Crystal & Symmetry & Functional & Real part ε$_1$ of the complex permittivity for 633 nm light & Im(ε) at 633 nm \\
\hline
MnAl$_3$ & P4$_2$/mnm, No. 136 & DFT (r2SCAN) & 15 & 20 \\
Co$_2$Ni & Immm, No. 71 & DFT (r2SCAN) & -9.7 & 19 \\
CaAg$_2$ & Cmcm, No. 63 & DFT (r2SCAN) & -13 & 7.7 \\
Ag$_4$Au$_2$Sn & C2/m, No. 12 & DFT (r2SCAN) & -16 & 19 \\
Ta$_3$W$_2$Mo$_3$ & Immm, No. 71 & DFT (r2SCAN) & -3.2 & 25 \\
Au$_2$SnAs & R-3m, No. 166 & DFT (r2SCAN) & -28 & 23 \\
MgPd4Cu & C2/m & DFT (r2SCAN) & -7.3 & 16 \\
Ca$_{12}$Bi$_4$N$_3$Se & Im-3m, No. 229 & r²SCAN+rVV10 & 11 & 1.8 \\
Ti5RhIr4 & P4/mmm & DFT (r2SCAN) & 14 & 25 \\
CaYAu$_4$Zn$_2$ & P4/mmm, No. 123 & DFT (r2SCAN) & -18 & 7.5 \\
Mg2AgBi & P4/mmm & DFT (r2SCAN) & -19 & 18 \\
Sc$_5$Co$_4$Si$_{10}$ & P4/mbm, No. 127 & DFT (r2SCAN) & 2.0 & 19 \\